Computed values

Calculations on Mn(SeO3)2 [P21/c] with r2SCAN yield a site magnetic moment (max.) of 2.48 μ_B, a net magnetization of 0.00 T and a lowest energy among non-FM spin configurations, referenced to FM of -1 meV per magnetic atom.
Calculations on FeLiF4 [#60] with r2SCAN+U yield a site magnetic moment (max.) of 4.03 μ_B, a net magnetization of 0.00 T and a lowest energy among non-FM spin configurations, referenced to FM of -52 meV per magnetic atom.
Calculations on NiSc2Si2 [#12] with PBE yield a site magnetic moment (max.) of 0.13 μ_B, a net magnetization of 0.06 T, an absolute DOS spin polarization at EF of 16 % and a lowest energy among non-FM spin configurations, referenced to FM of 6 meV per magnetic atom.
With r2SCAN, we obtain for FeMnAcSrO6 [#216] (remark: the magnetic order is undecided) a site magnetic moment (max.) of 3.78 μ_B, a net magnetization of 0.79 T and a lowest energy among non-FM spin configurations, referenced to FM of 1 meV per magnetic atom.